DFT results

Within r²SCAN+rVV10, KTlO (C2/m) is found to have a cell volume (12 atoms) of 272.4 Å³ and a volume per atom of 22.70 Å³.
TaWAl (P-6m2) was studied in r2SCAN, where its cell volume equals 50.27 Å³ and its number of atoms in the cell equals 3.
Cd2OS (P3m1) was studied in PBEsol, where its cell volume equals 80.15 Å³ and its number of atoms in the cell equals 4.
Within MACE-MPA-0 (machine-learned potential), TaGaAs (C2) is found to have a cell volume of 288.1 Å³ and a number of atoms in the cell of 18.
Within r2SCAN, SnTaAsO6 (P312) is found to have a cell volume of 106.4 Å³, a number of formula units Z of 1 and a volume per atom of 11.82 Å³.
Within PET-OMat (a learned potential that was trained on PBE), at its own relaxed structure and not DFT's, cementite (Fe3C) (Pnma) is found to have a cell volume (Z = 4) of 150.9 Å³ and a volume per atom of 9.430 Å³.
CaSF (C2/m) was studied in PET-MAD-S 1.6 (machine-learned potential), where its cell volume (Z = 4) equals 213.4 Å³ and its volume per atom equals 17.79 Å³.
Within r2SCAN, NiIrP6 (Pn-3) is found to have a cell volume of 500.5 Å³, a number of atoms in the cell of 32 and a volume per atom of 15.64 Å³.
Within LDA, PbTiO2Te (P4/mmm) is found to have a cell volume (5 atoms) of 88.33 Å³.
TaV3B4 (Cm) was studied in PET-MAD-S 1.6 (machine-learned potential), where its cell volume (16 atoms) equals 154.0 Å³.
rutile GeO2 (P42/mnm) was studied in MACE-MPA-0+D3(BJ) (machine-learned potential), where its cell volume equals 57.38 Å³, its number of formula units Z equals 2 and its volume per atom equals 9.563 Å³.
Within r2SCAN, Sn2Si4CGe5 (Cm) is found to have a cell volume of 514.3 Å³ and a number of formula units Z of 2.